Simulation summary

At the r2SCAN meta-GGA level, Ce2RhIn8 in P4/mmm shows a mean Bader charge (Ce) of 1.21 e, a mean Bader charge (Rh) of -0.99 e and a mean Bader charge (In) of -0.18 e. At the a learned potential, on a structure that the potential relaxed and DFT didn't level, triclinic GeOsS2 in No. 2 shows a volume by a learned potential, on a structure that it relaxed and DFT didn't of 17.72 Å³ per atom, a formation energy by a learned potential, on a structure that it relaxed and DFT didn't of -0.250 eV per atom and an energy above rivals by a learned potential, on a structure that it relaxed and DFT didn't of 140 meV per atom. At the r2SCAN meta-GGA level, monoclinic Ba3Th2UN6 (barium thorium uranium nitride) in No. 12 shows a resistivity times mean free path along worst axis of 49.7 ×10⁻¹⁶ Ω m². At the BEEF-vdW level, CoCuAl2 in P4/mmm shows a volume of 13 Å³ per atom.